DFT results

GFN1-xTB (tight binding) gives InGa3As3Bi (R3m) an atomic volume of 27.4 Å³ per atom.